Simulation summary

Q: What does DFT (r2SCAN) give for cubic KRbU2O6 (Fm-3m) (remark: other calculations of this phase find no net moment)?
A: The magnetic moment is 2.0 μB/formula unit.

Q: What does r2SCAN+rVV10 give for CsFeS2 (Immm)?
A: The magnetic moment is 0.00 μB/formula unit.

Task: estimate the hybrid DFT (HSE06) result for orthorhombic Mn3Fe2RuNi3Ga3 (Imm2) (remark: another spin order may be lower).
Answer: magnetic moment 17.90 μB/formula unit

Q: What does DFT-PBE give for La2Ni2Tl (Pbam)?
A: The magnetic moment is 0.00 μB/formula unit.

Q: What does DFT (r2SCAN) give for Ti2Au2Ga (Cmmm)?
A: The magnetic moment is 0.00 μB/formula unit.

Q: What does DFT (r2SCAN) give for orthorhombic Hf4GaC2 (Cmcm)?
A: The magnetic moment is 0.00 μB/formula unit.

Task: estimate the DFT-PBEsol result for tetragonal MnNi5Ga4 (P4/mmm) (remark: another spin order may be lower).
Answer: magnetic moment 4.10 μB/formula unit

Q: What does DFT (r2SCAN) give for Rb2BiPuO6 (Fm-3m)?
A: The magnetic moment is 0.00 μB/formula unit.

Task: estimate the hybrid DFT (HSE06) result for cubic Zn4TeS3 (P-43m).
Answer: magnetic moment 0.00 μB/formula unit

Q: What does r2SCAN+rVV10 give for monoclinic Cd2ZnSe3 (Cc)?
A: The magnetic moment is 0.00 μB/formula unit.

Task: estimate the r2SCAN+rVV10 result for NaMgBi (Cmc21).
Answer: magnetic moment 0.00 μB/formula unit

Task: estimate the DFT (r2SCAN) result for tetragonal Be15Ge16AsP32 (P-4).
Answer: magnetic moment 0.00 μB/formula unit